Within r2SCAN, a (11-20) slab of RbSbTe2 (R3m, #160) (6.7-Å-thick slab) is found to have a surface ionization energy of 4.2 eV.
A substitutional Bi impurity at the Fe site (site 2 of 4) in Fe13Ge3 (Pm-3m, #221) (1/26 substitution) was studied in PBEsol, where its density of states within about 0.4 eV of the Fermi level equals 0.866 states/eV per atom, its spin polarisation near the Fermi level equals -3.79 %, its net spin moment of the cell equals 45.84 μB and its largest spin moment on one atom equals 2.556 μB.